Simulation summary

Sr2AlTaO6 in P4/mmm, P4/mmm (form 2) before relaxation
functional: DFT-HSE06
calculated E_g^dir: 3.095 eV
E − E(P4/mmm, form 1): 5.84 meV per atom

CdHgS2 in R-3m, Au substituting for Hg, 1 in 7
functional: M05
calculated energy separation between the highest filled and lowest empty states: 0.000 eV

BaNi(SO4)2 in C2/m
functional: r2SCAN+U
remark: without LO-TO splitting
highest-frequency Γ mode without LO–TO splitting: 1247 cm^-1

LaZn2 in Imma, (101) surface, ending in La over La and, on the other side, ending in 2 Zn over 2 Zn
functional: DFT-r2SCAN
average surface energy: 1.16 J/m2
half the trace of the mean surface stress tensor (tensile positive): 0.1 N/m

La3SbO3 in C2/m, O on Sb's site
functional: r2SCAN with HSE06 band edges
number of singly occupied orbitals in the +1 charge state: 0.00
number of singly occupied orbitals in the 0 charge state: 1
number of singly occupied orbitals in the -1 charge state: 0.00

C26H24N2O6 in P-1
functional: r2SCAN+rVV10
average volume per atom: 9 Å³ per atom

AgIn2AsTe2 in I-4m2
functional: r2SCAN+rVV10
lattice vibrational free energy at 50 K: 19 meV per atom
lattice vibrational free energy at 100 K: 11 meV per atom
lattice vibrational free energy at 200 K: -19 meV per atom
lattice vibrational free energy at 298 K: -61 meV per atom
lattice vibrational free energy at 600 K: -233 meV per atom
lattice vibrational free energy at 1000 K: -521 meV per atom

HfRuIrSi2 in I-4m2
functional: DFT-r2SCAN
wavenumber of the lowest-lying optical phonon at the Brillouin zone centre (negative if imaginary): 70.86 cm^-1

EuAg12Cd11Ga12Te36(001) surface in Cm
functional: r2SCAN+rVV10
surface energy: 0.4 J/m2

Mg2Cd2Te3Se in C2
functional: DFT-r2SCAN
NLO coefficient d_powder: 20.2 pm/V
largest second-harmonic generation d coefficient for all-parallel polarisations: 28.0 pm/V
Miller's delta: 0.177 pm/V

FeGa2Si in P63/mmc, -1.2% biaxial strain in the (0001) plane
functional: PET-OMat-S (machine-learned potential)
average volume per atom: 14 Å³ per atom

NaAgHgSiTe4 in I-4
functional: DFT-HSE06
wavenumber of the lowest-lying optical phonon at the Brillouin zone centre (negative if imaginary): 17.60 cm^-1

Hf2BC in Cmcm
functional: DFT-r2SCAN
second-order elastic constant C11: 434 GPa
second-order elastic constant C12: 137 GPa
second-order elastic constant C13: 97.9 GPa
second-order elastic constant C22: 391 GPa
second-order elastic constant C23: 104 GPa
second-order elastic constant C33: 463 GPa

β-Si3N4 in P63/m, C_Si–O_N
functional: DFT-HSE06
remark: some electrons of C_Si–O_N(-3) may be the host's own
net spin magnetic moment m_s at defect charge -3: 0 μ_B

MnCoGa in I4mm, (100) surface, 7.4 Å film
functional: MACE-MPA-0 (machine-learned potential)
surface energy: 1.9 J/m2

SnSiTe3 in P-31m
functional: DFT-HSE06
near-Fermi-level density of states (DOS, window half-width ≈ 0.2 eV): 0.321 states/eV per atom